Computed values

r2SCAN, averaged at 300 K, over all directions run on K4TeO5 [I4] (remark: or more) finished: average hole effective mass = 50.00 m_e